At the SevenNet-l3i5 (machine-learned potential) level, monoclinic ordered Mg<sub>0.5</sub>Zn<sub>0.5</sub>O (Cm) shows a volume of the unit cell (24 atoms) of 295.7 Å³. At the PET-OMAD-S (machine-learned potential) level, Cu4TiTe2S2 (Fmm2) shows a cell volume V of 709.9 Å³, a number of atoms in the cell of 36 and a volume per atom of 19.72 Å³. At the r²SCAN level, NaSrSb (F-43m) shows a cell volume V of 444.6 Å³ and a number of atoms in the cell of 12. At the r²SCAN level, rhombohedral TaZrC<sub>2</sub> (R-3m) shows a conventional cell volume (hexagonal axes) of 288.2 Å³ and a number of atoms in the cell of 24. According to LDA+U, trigonal ordered Cd<sub>0.5</sub>Zn<sub>0.5</sub>S<sub>0.25</sub>Te<sub>0.75</sub> (P3m1) has a unit-cell volume (8 atoms) of 223.0 Å³. According to r²SCAN, triclinic GdSi<sub>23</sub>O<sub>47</sub>F (P1) has a volume of the conventional unit cell of 937.4 Å³ and a number of formula units Z of 1. According to PET-OMAD-S (machine-learned potential), orthorhombic ZrTaSi (Fmmm) has a unit cell volume of 411.2 Å³ and a number of atoms in the cell of 24. At the r2SCAN+D3(BJ)-ATM level, orthorhombic GaHg<sub>2</sub>CsSe<sub>4</sub> (I222) shows a cell volume of 511.6 Å³, a number of atoms in the cell of 16 and a volume per atom of 31.97 Å³. At the SevenNet-l3i5 (machine-learned potential) level, monoclinic CdCaF<sub>4</sub> (C2/m) shows a unit cell volume (Z = 4) of 334.0 Å³. According to r2SCAN+SOC, monoclinic AlAuS<sub>2</sub> (C2/m) has a unit cell volume (8 atoms) of 154.7 Å³. According to r2SCAN+D3(BJ), triclinic AuBr<sub>3</sub> (P-1) has a cell volume V of 246.4 Å³ and a number of atoms in the cell of 8. According to r²SCAN, orthorhombic PdSrO<sub>2</sub> (Cmme) has a cell volume (Z = 4) of 226.4 Å³ and a volume per atom of 14.15 Å³.